Simulation summary

With r2SCAN, we obtain for trigonal Cs₃Li₂ScCl₂F₆ (P3̄m1) an electronic permittivity of 2.34, a lowest optical vibration at Γ of -24 cm⁻¹ and a highest vibration at Γ, with the longitudinal shift of 582 cm⁻¹.
Calculations on trigonal Mg₂MnF₆ (P3̄1m) with r²SCAN+U and HSE06 yield an electronic permittivity of 2.05, an ionic permittivity of 4.05, a refractive index of 1.43, a birefringence of 0.008, a reflectance below the gap of 0.031 and an electronic polarisability of 6.38 Å³ per formula unit.
Calculations on rhombohedral ZnBeS₂ (R3m) with HSE06 yield an electronic permittivity of 5.03, a refractive index of 2.24, a birefringence of 0.021, a reflectance below the gap of 0.147 and an electronic polarisability of 9.30 Å³ per formula unit.
Calculations on monoclinic RbSO₂F (P2₁/m) with HSE06 yield an electronic permittivity of 2.16, a refractive index of 1.47, a birefringence of 0.075, a reflectance below the gap of 0.036 and an electronic polarisability of 6.37 Å³ per formula unit.
Calculations on MnGa2O4 (Fd-3m) with PBEsol+U yield an electronic permittivity of 4.27, an ionic permittivity of 6.85, a refractive index of 2.07, a birefringence of 0.000, a reflectance below the gap of 0.121 and an electronic polarisability of 9.44 Å³ per formula unit.
With r²SCAN and r²SCAN+rVV10, we obtain for monoclinic C₄H₁₄Cl₂NO₈Sm (P2₁) an electronic permittivity of 2.55, an ionic permittivity of 2.98, a refractive index of 1.60, a birefringence of 0.052, a reflectance below the gap of 0.053 and an electronic polarisability of 24.7 Å³ per formula unit.
Calculations on 27R-SiC with r2SCAN yield an electronic permittivity of 6.62, an ionic permittivity of 3.33, a refractive index of 2.57, a birefringence of 0.046, a reflectance below the gap of 0.194 and an electronic polarisability of 3.22 Å³ per formula unit. In the lab, SiC (3C, F-43m) shows an electronic permittivity of 6.52. In the lab, SiC (hexagonal (synthetic moissanite), P63mc) shows a size of the birefringence of 0.043 (single crystal, at 589 nm). In the lab, SiC (phase not stated) shows a refractive index of 2.67 (infrared).
Calculations on rhombohedral SrBiO₃ (R3̄) with r2SCAN yield an electronic permittivity of 6.82, an ionic permittivity of 34.9, a refractive index of 2.61, a birefringence of 0.173, a reflectance below the gap of 0.199 and an electronic polarisability of 12.3 Å³ per formula unit.